La6Sb3Se2S (C2/m), -3% uniaxial strain along [010] by r2SCAN => wavenumber of the lowest-lying optical phonon at the Brillouin zone centre (negative if imaginary) 60.03 1/cm
Sn5TeSe4 (C2/m), (101) surface, ending in Sn5TeSe4 over Sn5TeSe4 by r²SCAN+rVV10 => outward relaxation of surface Se atoms relative to the slab center -0.22 Å, outward relaxation of surface Te atoms relative to the slab center -0.05 Å
SnSiTe3 (P-31m), sheet, 2 layers by r2SCAN => D(E) averaged from about 0.2 eV below to about 0.2 eV above EF 0.350 states/eV per atom
Bi5In2O12 (C2/m) by r2SCAN => E_f -1.27 eV/atom